DFT results

## orthorhombic Ca2FeRu3Si2P2 (Ima2)
PBEsol+DMFT results
linear specific heat coefficient γ: 16.83 mJ/(mol K²)

## orthorhombic SrPdF5 (Immm), with the lattice vectors of CaPdF5
PBEsol+DMFT results
linear specific heat coefficient γ: 11.865 mJ/(mol K²)

## tetragonal In2AlSb3 (I-4m2)
DFT (PBEsol) results
lowest Γ-point phonon frequency excluding acoustic modes (imaginary reported as negative): 36.14 cm⁻¹
average linear CTE at 300 K: 4.704 10⁻⁶/K
Grüneisen parameter at 300 K: 0.541
isobaric heat capacity at 300 K: 142.86 J/(mol K)
S_298.15: 244.38 J/(mol K)

## tetragonal In3Te2Se (I4/mmm)
r2SCAN+rVV10 results
energy above the convex hull: 76 meV atom⁻¹
cohesive energy of the solid: 3.04 eV per atom
DOS(EF): 0.47 per eV per atom
unrenormalised electronic heat capacity coefficient: 6.60 mJ/(mol K²)
density ρ: 6.68 g/cm³
E_form (SOC): -0.429 eV per atom

## hexagonal Cu6AuSi (P-6m2)
r2SCAN meta-GGA results
energy above the convex hull: 40 meV atom⁻¹
cohesive energy of the solid: 3.96 eV per atom
DOS(EF): 0.29 per eV per atom
unrenormalised electronic heat capacity coefficient: 5.44 mJ/(mol K²)
density ρ: 10.15 g/cm³
E_form (SOC): -0.034 eV per atom

## hexagonal LaNi5 (P6/mmm), with the lattice vectors of PuNi5
PBEsol+DMFT results
linear specific heat coefficient γ: 35.760 mJ/(mol K²)
experimental value: unstrained LaNi5 (P6/mmm): Sommerfeld coefficient 36.48 mJ/(mol K²) (from data at 1-5 K, heat capacity)

## orthorhombic Ba3Co (Cmmm)
PBEsol+DMFT results
linear specific heat coefficient γ: 17.800 mJ/(mol K²)

## triclinic Hg2NpO4 (P-1)
r2SCAN+rVV10 results
heat capacity Cv at 50 K: 52.5 J/(mol K)
heat capacity Cv at 100 K: 86.8 J/(mol K)
heat capacity Cv at 200 K: 128.8 J/(mol K)
heat capacity Cv at 298 K: 148.4 J/(mol K)
heat capacity Cv at 600 K: 166.6 J/(mol K)
heat capacity Cv at 1000 K: 171.5 J/(mol K)

## LuPu2O4 (Fd-3m)
r2SCAN+U results
energy above the convex hull: 204 meV atom⁻¹
DOS(EF): 0.05 per eV per atom
unrenormalised electronic heat capacity coefficient: 0.91 mJ/(mol K²)
density ρ: 10.32 g/cm³

## NaSrCu (P-3m1)
r2SCAN, quasi-harmonic to first order, at constant pressure, with the electrons' part, if any results
heat capacity at constant pressure at 300 K (r2SCAN): 75.9 J/(mol K)

## cubic PdCuAg2 (F-43m)
r2SCAN meta-GGA results
energy above the convex hull: 99 meV atom⁻¹
cohesive energy of the solid: 3.42 eV per atom
DOS(EF): 0.27 per eV per atom
unrenormalised electronic heat capacity coefficient: 2.52 mJ/(mol K²)
density ρ: 10.45 g/cm³

## orthorhombic Ba2CuO3 (Immm), +1.2% [010] uniaxial strain
PBEsol+DMFT results
linear specific heat coefficient γ: 1.956 mJ/(mol K²)

## monoclinic Sr8Fe3N8 (C2/m)
r2SCAN meta-GGA results
energy above the convex hull: 13 meV atom⁻¹
cohesive energy of the solid: 4.29 eV per atom
DOS(EF): 0.19 per eV per atom
unrenormalised electronic heat capacity coefficient: 8.7 mJ/(mol K²)
density ρ: 4.56 g/cm³

## rhombohedral Co3Sn4 (R-3m)
PBEsol+DMFT results
linear specific heat coefficient γ: 19.292 mJ/(mol K²)

## tetragonal Co5NiCu (I4mm)
PBEsol+DMFT results
linear specific heat coefficient γ: 98.84 mJ/(mol K²)

## Ag3SbTe4 (Pmn21)
r2SCAN+rVV10 results
energy above the convex hull: 83 meV atom⁻¹
cohesive energy of the solid: 2.79 eV per atom
DOS(EF): 0.03 per eV per atom
unrenormalised electronic heat capacity coefficient: 0.56 mJ/(mol K²)
density ρ: 6.12 g/cm³
E_form (SOC): -0.002 eV per atom

## rhombohedral NiS (R-3m)
PBEsol+DMFT results
linear specific heat coefficient γ: 4.052 mJ/(mol K²)
experimental value: NiS (NiAs type, P63/mmc): Sommerfeld coefficient 6 mJ/(mol K²) (approximate, metallic high-temperature or high-pressure phase)

## cubic TaRuRhGa (F-43m), with the lattice vectors of ZrRuRhGa
PBEsol+DMFT results
linear specific heat coefficient γ: 11.916 mJ/(mol K²)

## tetragonal HfZrMoGa (P4mm)
PBEsol+DMFT results
linear specific heat coefficient γ: 5.956 mJ/(mol K²)

## rhombohedral CuInO3 (R3m)
PBEsol+DMFT results
linear specific heat coefficient γ: 5.745 mJ/(mol K²)

## trigonal Ti2MoSe2Te4 (P3m1)
PBEsol+DMFT results
linear specific heat coefficient γ: 10.143 mJ/(mol K²)

## Sc5ZrIn3 (P63/mcm)
r2SCAN meta-GGA results
energy above the convex hull: 0.0 meV atom⁻¹
cohesive energy of the solid: 4.13 eV per atom
DOS(EF): 0.69 per eV per atom
unrenormalised electronic heat capacity coefficient: 14.58 mJ/(mol K²)
density ρ: 5.32 g/cm³

## rhombohedral CaIn2As2 (R-3m)
DFT (PBEsol) results
S_298.15: 194.75 J/(mol K)

## tetragonal ZrTe (P4/nmm)
r2SCAN+rVV10 results
energy above the convex hull: 54 meV atom⁻¹
cohesive energy of the solid: 5.26 eV per atom
DOS(EF): 0.37 per eV per atom
unrenormalised electronic heat capacity coefficient: 1.76 mJ/(mol K²)
density ρ: 7.19 g/cm³
E_form (SOC): -1.014 eV per atom